compound & symmetry & method & remark & result \\
\hline
NiAuAl₂ & R3m & EAM (force field) & doubtful: it relaxed to a cell whose proportions differ from the given one's by over 8% & volume of the unit cell (hexagonal axes) 187.1 Å³; number of formula units Z 3 \\
PbSnTe₃ & R3m & r2SCAN+rVV10 & - & volume of the unit cell (hexagonal axes, Z = 3) 492.9 Å³ \\
Co₃Si₂ & P6̄m2 & PBEsol & - & volume of the unit cell 57.44 Å³; number of atoms in the cell 5 \\
Pd₂InSn & P4/mmm & HSE06 & - & volume of the unit cell (Z = 2) 148.9 Å³ \\
Cu₃Mo₂Cl₉ & R32 & r2SCAN+rVV10 & - & volume of the unit cell (hexagonal axes) 1030 Å³; number of formula units Z 3 \\
SnSi5 & C2/m & PET-OMat-S (machine-learned potential) & - & volume of the unit cell 542.7 Å³; number of atoms in the cell 24 \\
rhombohedral bismuth triiodide & - & PBE+D3(BJ) & - & volume of the unit cell (hexagonal axes, 24 atoms) 1012 Å³ \\
PdCuZnAl & P4mm & SCAN & - & volume of the unit cell (4 atoms) 52.69 Å³ \\
1T-tantalum diselenide & - & optB86b-vdW & - & volume of the unit cell 65.40 Å³; number of formula units Z 1 \\
alpha-dicobalt silicide & - & revPBE+D3 & - & volume of the unit cell (Z = 4) 121.4 Å³ \\
Ag₂MnGeTe₄ & I4̄2m & r²SCAN & - & volume of the unit cell 501.9 Å³; number of atoms in the cell 16 \\
SrAg₂GaAl & Imm2 & LDA & - & volume of the unit cell 207.4 Å³; number of atoms in the cell 10 \\
SbInO₃ & R3c & MACE-MPA-0 (machine-learned potential) & - & volume of the unit cell (hexagonal axes) 480.7 Å³; number of atoms in the cell 30 \\
Mn₃SiSe₅ & P222₁ & r2SCAN+rVV10 & - & volume of the unit cell 1788 Å³; number of atoms in the cell 72 \\
Cs₂KMoF₆ & Fm3̄m & r²SCAN & - & volume of the unit cell 779.2 Å³; number of formula units Z 4 \\
paraelectric lithium niobate & - & revPBE & - & volume of the unit cell (hexagonal axes, 30 atoms) 334.6 Å³; volume per atom 11.15 Å³ \\